calcite-type iron borate was studied in HSE06+D3 (remark: D3 may have made this false), where its cell volume V (hexagonal axes) equals 264.9 Å³, its number of atoms in the cell equals 30 and its volume per atom equals 8.830 Å³.
Within DFT-r2SCAN, Li2Ag2O3 [P-1] is found to have a volume of the conventional unit cell of 174.4 Å³, a number of formula units Z of 2 and a volume per atom of 12.46 Å³.